Simulation summary

IrRhCdAl intermetallic (space group F4̄3m) by r2SCAN meta-GGA -> unit cell volume 238.1 Å³, number of atoms in the cell 16
lead tin telluride Pb₅SnTe₆ (space group C2/m) by PET-OMat-S (machine-learned potential) -> unit cell volume (Z = 2) 841.2 Å³, volume per atom 35.05 Å³
Y₂Pd₄AlGa₃ intermetallic (space group Amm2) by DFT (PBEsol) -> volume of the conventional unit cell 357.1 Å³, number of formula units Z 2
V₂Pd₃ intermetallic (space group I4/mmm) by DFT (PBEsol) -> unit cell volume (Z = 2) 137.9 Å³
ZnHg3S2Se2 (space group Fmm2) by DFT (PBEsol) -> unit cell volume 813.5 Å³, number of atoms in the cell 32
Cs₂SbO₃F (space group I4mm) by r2SCAN meta-GGA -> conventional cell volume (Z = 2) 257.7 Å³
MgB₂C₂ (space group Pnnm) by PET-MAD-S 1.6 (machine-learned potential) -> cell volume 92.35 Å³, number of atoms in the cell 10, volume per atom 9.235 Å³
titanium chromium nitride Ti₂CrN₃ (space group P3̄m1) by PET-OMat-S (machine-learned potential) -> cell volume 55.92 Å³, number of atoms in the cell 6